| Compound | Space group | Theory | Result |
|---|---|---|---|
| La3Ni3Si7 | Amm2 | DFT (r2SCAN) | G 72.7 GPa; modulus of elasticity in tension 180 GPa; Poisson coefficient 0.24; calculated density 5.75 g cm⁻³; incompressibility K 115 GPa; elastic anisotropy index Aᵁ 0.09 |
| Fe5Pt4 | I4/mmm | PET-OMat-S (machine-learned potential) | K0 367 GPa |
| La2Rh4FeAs3 | P-4m2 | DFT (r2SCAN) | density of states N(E) averaged over approximately EF ± 0.2 eV 0.546 states/eV per atom |
| Sc6FeCo | I4/mmm | DFT (r2SCAN) | E_f -0.04 eV atom⁻¹ |